## Pb3SSe2 [Immm, #71]
PBEsol results
unit cell volume: 329.3 Å³
number of atoms in the cell: 12

## AlB3P4 [Imm2, #44]
revPBE+D3(BJ) results
unit cell volume: 249.8 Å³
number of formula units Z: 2

## CsLiMoO4 [F-43m, #216]
SevenNet-l3i5 (machine-learned potential) results
unit cell volume (28 atoms): 630.2 Å³

## SrFeP2O7 [P2_1/c, #14]
r²SCAN+U results
volume of the conventional unit cell: 565.8 Å³
number of formula units Z: 4

## Ce3O3Br2 [P4/nmm, #129]
r²SCAN+rVV10 results
cell volume V: 329.8 Å³
number of atoms in the cell: 16

## K2Se5 [C2/m]
PET-MAD-S 1.6 (machine-learned potential) results
unit cell volume (14 atoms): 410.9 Å³

## SnSi3O8 [P-4m2, #115]
r2SCAN results
unit cell volume (12 atoms): 232.0 Å³

## Nb2WCo4Ag [Pmmm, #47]
r2SCAN results
volume of the conventional unit cell: 107.2 Å³
number of atoms in the cell: 8

## InTe [Fm-3m]
PBEsol results
unit-cell volume (Z = 4): 231.4 Å³

## BaLaZnRuO6 [P1, #1]
r2SCAN results
volume of the conventional unit cell (10 atoms): 127.9 Å³
volume per atom: 12.79 Å³

## wurtzite CdSe [P63mc]
SCAN results
unit cell volume: 114.9 Å³
number of atoms in the cell: 4

## ZnPb2HgS4 [P-42m]
PBEsol results
unit cell volume (8 atoms): 222.0 Å³
volume per atom: 27.74 Å³